Calculated properties

Task: estimate the r²SCAN result for CaCuScTeS2 (Cmcm).
Answer: hull distance 92 meV atom⁻¹, cohesive energy 4.61 eV atom⁻¹, D_calc 4.16 g/cc and ΔHf (incl. SOC) -1.572 eV atom⁻¹

Task: estimate the r2SCAN+rVV10 result for monoclinic NbSe2Br2 (C2/m).
Answer: hull distance 0.0 meV atom⁻¹, cohesive energy 3.93 eV atom⁻¹ and D_calc 5.30 g/cc

Task: estimate the r2SCAN+rVV10 result for orthorhombic HfGeSe4 (Cmc21).
Answer: hull distance 47 meV atom⁻¹, cohesive energy 4.47 eV atom⁻¹, D_calc 6.46 g/cc and ΔHf (incl. SOC) -0.873 eV atom⁻¹

Task: estimate the r2SCAN+rVV10 result for triclinic C24H30Cl4N4O2 (P-1).
Answer: hull distance 176 meV atom⁻¹, cohesive energy 4.70 eV atom⁻¹ and D_calc 1.44 g/cc

Task: estimate the r2SCAN+rVV10 result for monoclinic K3YU2Se6 (C2/m).
Answer: hull distance 4 meV atom⁻¹, cohesive energy 4.71 eV atom⁻¹, D_calc 5.36 g/cc and ΔHf (incl. SOC) -1.750 eV atom⁻¹

Q: What does r2SCAN+U give for trigonal Cs3Na2PuCl9 (P-3m1)?
A: The hull distance is 28 meV atom⁻¹ and the D_calc is 3.47 g/cc.

Q: What does r²SCAN give for K2Zn2O3 (P21/c)?
A: The hull distance is 1 meV atom⁻¹, the cohesive energy is 3.43 eV atom⁻¹ and the D_calc is 4.12 g/cc.

Task: estimate the r2SCAN+rVV10 result for Rb2PuS3 (C2/m).
Answer: hull distance 0.0 meV atom⁻¹, cohesive energy 4.13 eV atom⁻¹, D_calc 4.81 g/cc and ΔHf (incl. SOC) -1.705 eV atom⁻¹

Task: estimate the r²SCAN result for BaWO4 (I41/amd).
Answer: hull distance 42 meV atom⁻¹, cohesive energy 6.39 eV atom⁻¹, D_calc 5.53 g/cc and ΔHf (incl. SOC) -2.825 eV atom⁻¹
When BaWO4 (I41/a) is measured, the formation enthalpy is -407 kcal/mol (298 K). When BaWO4 (tetragonal, I41/a) is measured, the density is 6.4 g/cm³.

Q: What does r²SCAN give for cubic YCu7O12 (Im-3)?
A: The hull distance is 24 meV atom⁻¹, the cohesive energy is 4.31 eV atom⁻¹ and the D_calc is 6.39 g/cc.

Q: What does r²SCAN give for cubic Ca6Pb2NH (Fm-3m)?
A: The hull distance is 0.0 meV atom⁻¹, the cohesive energy is 3.41 eV atom⁻¹, the D_calc is 4.63 g/cc and the ΔHf (incl. SOC) is -0.893 eV atom⁻¹.

Task: estimate the r2SCAN+U result for ZnFeRhO4 (Imma).
Answer: hull distance 0.0 meV atom⁻¹ and D_calc 6.29 g/cc

Task: estimate the r2SCAN+U result for monoclinic Na3CeI4Br2 (C2).
Answer: hull distance 16 meV atom⁻¹ and D_calc 3.84 g/cc

Task: estimate the r2SCAN+rVV10 result for triclinic KLiCuBr4 (P-1).
Answer: hull distance 51 meV atom⁻¹, cohesive energy 2.99 eV atom⁻¹ and D_calc 3.52 g/cc

Q: What does r2SCAN+rVV10 give for HgAl2Te3Se (P1)?
A: The hull distance is 19 meV atom⁻¹, the cohesive energy is 3.17 eV atom⁻¹, the D_calc is 5.56 g/cc and the ΔHf (incl. SOC) is -0.535 eV atom⁻¹.

Task: estimate the r2SCAN+U+rVV10 result for monoclinic ZnMn2Br6 (C2/c).
Answer: hull distance 68 meV atom⁻¹ and D_calc 4.36 g/cc

Q: What does r2SCAN+U give for Pb2Mn2O5 (Pnma)?
A: The hull distance is 50 meV atom⁻¹, the D_calc is 8.33 g/cc and the ΔHf (incl. SOC) is -1.599 eV atom⁻¹.

Task: estimate the r²SCAN result for orthorhombic cesium sulfamate (Pnma).
Answer: hull distance 86 meV atom⁻¹, cohesive energy 3.93 eV atom⁻¹ and D_calc 3.16 g/cc

Task: estimate the r²SCAN result for hexagonal KBiZn4O7 (P63mc).
Answer: hull distance 0.0 meV atom⁻¹, cohesive energy 3.75 eV atom⁻¹, D_calc 6.02 g/cc and ΔHf (incl. SOC) -1.488 eV atom⁻¹

Q: What does r2SCAN+rVV10 give for monoclinic NaGaBr3 (P21/m)?
A: The hull distance is 0.0 meV atom⁻¹, the cohesive energy is 2.98 eV atom⁻¹ and the D_calc is 3.67 g/cc.

Q: What does r2SCAN+rVV10 give for triclinic Pd(AsF6)2 (P-1)?
A: The hull distance is 46 meV atom⁻¹, the cohesive energy is 3.50 eV atom⁻¹ and the D_calc is 4.21 g/cc.

Task: estimate the r²SCAN result for UNp2O6 (Immm) (remark: One compound that might be among its lowest competing phases, U4Np3O14 (structure by analogy, space group C2/m, with 21 atoms in its primitive cell), went uncalculated, so the energy above the hull may be too low).
Answer: hull distance 4 meV atom⁻¹

Q: What does r2SCAN+rVV10 give for Ba4OSe2S (Imma)?
A: The hull distance is 115 meV atom⁻¹, the cohesive energy is 4.93 eV atom⁻¹ and the D_calc is 5.03 g/cc.

Task: estimate the r2SCAN+rVV10 result for monoclinic CsRbTl2Cl4 (P2/m).
Answer: hull distance 40 meV atom⁻¹, cohesive energy 3.17 eV atom⁻¹, D_calc 4.54 g/cc and ΔHf (incl. SOC) -1.677 eV atom⁻¹

Task: estimate the r2SCAN+rVV10 result for monoclinic C10H16O (P21).
Answer: hull distance 94 meV atom⁻¹, cohesive energy 4.54 eV atom⁻¹ and D_calc 1.22 g/cc

Task: estimate the r²SCAN result for trigonal TlCuTcF6 (P312).
Answer: hull distance 98 meV atom⁻¹, cohesive energy 4.00 eV atom⁻¹, D_calc 5.01 g/cc and ΔHf (incl. SOC) -2.033 eV atom⁻¹

Q: What does r²SCAN give for monoclinic RbNaScF5 (C2/c)?
A: The hull distance is 48 meV atom⁻¹, the cohesive energy is 4.93 eV atom⁻¹ and the D_calc is 3.01 g/cc.

Q: What does r2SCAN+rVV10 give for C11H9BrN4S (Pc)?
A: The hull distance is 324 meV atom⁻¹, the cohesive energy is 4.90 eV atom⁻¹ and the D_calc is 1.84 g/cc.

Task: estimate the r²SCAN result for monoclinic BaYb2Si3O10 (P21/m).
Answer: hull distance 0.0 meV atom⁻¹, cohesive energy 6.33 eV atom⁻¹, D_calc 5.69 g/cc and ΔHf (incl. SOC) -3.315 eV atom⁻¹

Q: What does r2SCAN+rVV10 give for Sr4As2Se (Fd-3m)?
A: The hull distance is 127 meV atom⁻¹, the cohesive energy is 3.90 eV atom⁻¹ and the D_calc is 3.57 g/cc.

Q: What does r2SCAN+rVV10 give for triclinic C14Cl10 (P-1)?
A: The hull distance is 159 meV atom⁻¹, the cohesive energy is 5.05 eV atom⁻¹ and the D_calc is 2.17 g/cc.

Task: estimate the r2SCAN+rVV10 result for C17H14FNO3 (P21).
Answer: hull distance 235 meV atom⁻¹, cohesive energy 5.17 eV atom⁻¹ and D_calc 1.43 g/cc